At the r2SCAN level, AgFHO (P2$_1$2$_1$2$_1$) shows an EFG tensor eigenvalue V$_{zz}$ for H of 2.74 ×10²¹ V/m², an EFG asymmetry parameter η at the H site of 0.06, a modulus of the hydrogen nuclear quadrupole coupling e²Qq/h of 0.189 MHz, a highest zero-field quadrupole resonance frequency of the H nuclei of 0.145 MHz, an EFG tensor eigenvalue V$_{zz}$ for F of 8.33 ×10²¹ V/m² and an EFG asymmetry parameter η at the F site of 0.39. At the r2SCAN+rVV10 with HSE06 band edges level, the Ag$_2$MoO$_4$(110)/CdTe(110) heterointerface shows a hole barrier from Ag$_2$MoO$_4$ into CdTe of -1.03 eV and an electron barrier from CdTe into Ag$_2$MoO$_4$ of 1.17 eV. According to r2SCAN+U, YFeGe2O7 (C2/m) has a computed bandgap of 3.06 eV. According to r2SCAN+rVV10, a-As$_{19}$Se$_{45}$Si$_{18}$Te$_{18}$ (remark: a learned potential made the glass) has a mass density ρ$_m$ of 4.10 g/cm^3. At the r2SCAN0 level, GaLiS$_2$ (Pna2$_1$) shows an E$_{form}$ of -1.27 eV/atom. At the r2SCAN+U level, monoclinic Gd$_2$Mo$_3$O$_{12}$(021) (remark: perhaps lowered by a distortion) shows a surface energy σ of 0.58 J m⁻². At the r2SCAN level, Al$_4$O$_9$Sr$_3$(001) (P$\bar{1}$) (outermost layer Al, subsurface 3 O, from the bulk band edges) shows a surface EA of 1.49 eV. At the r2SCAN level, Ga$_2$LaPtRu (P4/nmm) shows a Re ε$_r$ at 633 nm wavelength of -3.2 and an imaginary part of the dielectric constant at a wavelength of 633 nm of 20. At the r2SCAN with HSE06 band edges level, an aluminum vacancy in Al$_2$O$_4$Zn spinel (Fd$\bar{3}$m) (at the allowed chemical potentials that minimize its formation energy) shows a formation energy E$_f$ of the defect with charge +1 for a Fermi level at the top of the valence band of 5.75 eV, a formation energy E$_f$ of the defect with charge -2 for a Fermi level at the top of the valence band of 9.48 eV and a formation energy E$_f$ of the defect with charge -3 for a Fermi level at the top of the valence band of 12.45 eV. According to r2SCAN+rVV10 with HSE06 band edges, P-3m1 CaMg2Bi2(0001) on P-4m2 AlGaAs2(001) [zincblende (100)] has an electron barrier from AlGaAs$_2$ into CaMg$_2$Bi$_2$ of -0.39 eV. According to r2SCAN, Co$_{17}$Y$_2$ (R$\bar{3}$m) has a computed bandgap of 0.00 eV. Measurements on it find a band gap of 0 eV (Th2Zn17 type, metallic, no gap). At the r2SCAN with hybrid band edges level, amorphous Si0.8La0.2O1.9 on 4H-SiC (remark: a learned potential made the glass; this method failed a lab check: barrier for electrons) shows an electron injection barrier of 2.446 eV. At the r2SCAN level, CuSrZn$_6$ (P4/mmm) shows an EFG tensor eigenvalue V$_{zz}$ for Sr of 1.84 ×10²¹ V/m², an EFG asymmetry parameter η at the Sr site of 0.00, a modulus of the strontium nuclear quadrupole coupling e²Qq/h of 13.6 MHz, a highest zero-field quadrupole resonance frequency of the Sr nuclei of 2.26 MHz, an EFG tensor eigenvalue V$_{zz}$ for Cu of 1.50 ×10²¹ V/m² and an EFG asymmetry parameter η at the Cu site of 0.00. At the PBEsol level, N$_4$NbTi$_4$ (I4/m) shows a magnetization M of 0.00 Bohr magnetons per atom. At the PBEsol level, S$_3$Sc$_5$SeSi (Cm) shows a density of states N(E) averaged over approximately E$_F$ ± 0.2 eV of 0.427 states/eV per atom. At the r2SCAN level, Ge(100) covered by NbPd$_3$ shows an interface energy E$_{int}$ of 0.24 J m⁻².